- Cs2Ag2ZrSe4 in No. 21: SevenNet-0+D3(BJ) (machine-learned potential) formation energy -0.97 eV per atom
- Sn3As2Te2S4 in R-3m: r2SCAN+rVV10 calculated band gap 0.13 eV
- Eu3ThAl8 in No. 160: r²SCAN formation energy -0.45 eV per atom
- KPd2(PO4)3 in No. 148: r²SCAN nearest neighbours (P–O) 1.53 Å, nearest neighbours (Pd–O) 1.97 Å, nearest neighbours (K–O) 2.60 Å
- NiIr2Cu in No. 99: r²SCAN formation energy 0.06 eV per atom
- TlSr2NdCu2O7 in No. 25: r²SCAN (remark: 4f levels left out) calculated band gap 0.44 eV
- TaVW2 in No. 225: PET-MAD-S 1.6 (machine-learned potential) bulk modulus 207 GPa
- Zr3Ag5 in No. 123: r²SCAN shear modulus 34.8 GPa, Young's modulus 93.8 GPa, Poisson ratio 0.35, density 8.66 g/cm³, hydrostatic bulk modulus 102 GPa, universal anisotropy index 3.0
- zinc tetrafluoroborate in No. 12: r2SCAN+rVV10 energy above hull 42 meV/atom, cohesive energy 4.85 eV/atom, density 3.19 g/cm³
- In6AlN3As4 in R3m: vdW-DF density of states within about 0.4 eV of the Fermi level 0.327 states/eV per atom
- SrCu9Al4 in I4/mcm, (001) surface: r²SCAN work function 3.44 eV
- TiTaCr in No. 15: r²SCAN formation energy 0.05 eV per atom
- cubic YPt3(110) on a tetragonal CuPN2(110) substrate, coincidence cell 2: r2SCAN+rVV10 with HSE06 band edges (remark: this method failed a lab check: a barrier's change between two metals on one substrate) electron barrier 2.12 eV, hole barrier 1.16 eV
- AcAlIO6 in No. 149: r²SCAN states at Fermi level with spin-orbit coupling 0.08 per eV per atom
- MgMnGe2O6 in No. 164: r2SCAN+U volume 10.7 Å³ per atom
- cerium hexaboride in No. 221: r²SCAN energy above hull 0.0 meV/atom, cohesive energy 6.46 eV/atom, density 4.84 g/cm³; vs measured: density = 4.796 g/cm³ (X-ray density)
- Pt4Si in No. 87: r²SCAN field gradient's asymmetry (Si) 0.00
- hematophanite-type Pb4Fe3O8Br: r2SCAN+U density 8.25 g/cm³
- Cu3Au8Al2 in No. 12: r²SCAN absorption of a small sphere in water (400 to 700 nm) 20 μm²/μm³, absorption of a small sphere in water (700 to 1350 nm) 3.6 μm²/μm³
- Ba2YCu2InO7 in P4/mmm: r²SCAN Neel temperature 214 K, mean field temperature 372 K, Curie Weiss temperature -337 K, magnon bandwidth 485 meV, fastest magnon speed 140 km/s, slowest magnon speed 4.0 km/s
- NbPtTe5 in No. 63: r2SCAN+rVV10 unscreened plasma energy of free electrons 3.03 eV, least unscreened plasma energy over polarisations 0.94 eV, lowest plasmon 18.08 eV, sunlight absorbed by an opaque piece 52 %, daylight through a 10 nm film 32 %, width of hyperbolic range 0.41 eV
- C10H6Br6HgN2 in C2/m: r2SCAN+rVV10 nearest neighbours (C–H) 1.08 Å, nearest neighbours (C–N) 1.33 Å, nearest neighbours (C–C) 1.39 Å, nearest neighbours (C–Br) 1.89 Å, nearest neighbours (Hg–N) 2.45 Å, nearest neighbours (H–Br) 2.70 Å
- NiSb2 in Fm-3m, on the lattice of PtSb2: SevenNet-l3i5 (machine-learned potential) lowest optical phonon at the zone centre (negative if imaginary) -58.43 cm⁻¹
- tetragonal silver(I,III) oxide, conduction-band electrons: r2SCAN with spin–orbit coupling (remark: The undoped crystal's own electrons and holes change the coefficient by 10 μV/K or more up to 10¹⁹ per cm³ at 300 K, up to 10²⁰ at 600 K and up to 10²¹ at 900 K, and the second set's often at heavier doping and lower temperature too. Those values hang on the gap, and on giving electrons and holes the same relaxation time. r2SCAN usually makes a gap too narrow. HSE06 gives these bands a gap of 0.89 eV) highest power factor over relaxation time (300 K) 25 ×10¹⁰ W/(m K² s), highest power factor over relaxation time (600 K) 41 ×10¹⁰ W/(m K² s), highest power factor over relaxation time (900 K) 42 ×10¹⁰ W/(m K² s)
- Ca2Pt3Cu in No. 194: r²SCAN nearest neighbours (Pt–Cu) 2.63 Å, nearest neighbours (Ca–Pt) 3.07 Å
- LiNO3 in R-3c: r2SCANh calculated band gap 4.78 eV
- Nb2AuC in No. 166: LDA lowest optical phonon at the zone centre (negative if imaginary) 79.59 cm⁻¹
- CaPbInCl5 in C2/c: r2SCAN+rVV10 calculated least direct gap with spin-orbit coupling 2.98 eV
- ScNiRu2C in No. 123: r²SCAN site moments (Sc) -0.07 μB, site moments (Ni) 0.41 μB, site moments (Ru) 0.33 μB
- K2CuCl2F2 in No. 64: r2SCAN with spin–orbit coupling orbital moments (spins along a, Cu) 0.043 μB, orbital moments (spins along c, Cu) 0.049 μB
- Ca3Mg4Pd4 in Immm: r²SCAN interband ε2 (3 eV) 6.0, interband ε2 (5 eV) 2.7
- La4Sb3N2 in No. 12: r2SCAN+rVV10 permittivity at 633 nm (ε1) 8.4, permittivity at 633 nm (ε2) 5.8